When a zinc-on-gallium antisite (ZnGa) in ZnGa2Se4 [P-42m] is calculated with r2SCAN with HSE06 band edges (remark: further charges may be stable), the transition level above valence band (0/-1) is 0.53 eV and the transition level below conduction band (0/-1) is 1.64 eV. We ran r²SCAN on AlTiTaN4 [P2/m] and found that its formation energy is -1.13 eV/atom. When Ti2Te2O5F5 [P21/m] is calculated with r2SCAN+U+rVV10, the nearest neighbours (Ti–F) is 1.81 Å and the nearest neighbours (Te–O) is 1.87 Å. When electrons in luzonite Ga3AlAs4 [P-43m] is calculated with HSE06 + SOC, the highest power factor over relaxation time (with a coefficient of at least 100 microvolt per K, 300 K) is 5.8 ×10¹⁰ W/(m K² s) and the highest power factor over relaxation time (with a coefficient of at least 100 microvolt per K, 600 K) is 35 ×10¹⁰ W/(m K² s).